First-principles data

Calculations on Zn7S2Se2Te3 in C2/m, #12 with PET-OMat-S (machine-learned potential) yield a unit cell volume of 589.9 Å³, a number of formula units Z of 2 and a volume per atom of 21.07 Å³.
With r²SCAN, we obtain for RbB2NbO6 in R-3 a unit cell volume (hexagonal axes, 30 atoms) of 395.3 Å³.
With r2SCAN+U, we obtain for Ca2VO4 in Pbam, #55 a unit cell volume (Z = 2) of 166.5 Å³ and a volume per atom of 11.89 Å³.
Calculations on Sr2Au3Zn4Sn in P-4m2, #115 with r²SCAN yield a unit cell volume (10 atoms) of 216.6 Å³.
Calculations on EuNi4Sb2 in R-3m, #166 with MACE-MPA-0 (machine-learned potential) yield a conventional cell volume (hexagonal axes, Z = 3) of 374.6 Å³.
With r2SCAN+rVV10, we obtain for GeC2N2S2 in P-1 a cell volume (14 atoms) of 266.0 Å³.
Calculations on hexagonal Rb3Sb in P63/mmc with PET-MAD-S 1.6 (machine-learned potential) yield a unit cell volume (8 atoms) of 397.2 Å³.
Calculations on Sc6Ni8Ir8Si7 in Fm-3m, #225 with r²SCAN yield a cell volume V (116 atoms) of 1600 Å³ and a volume per atom of 13.79 Å³.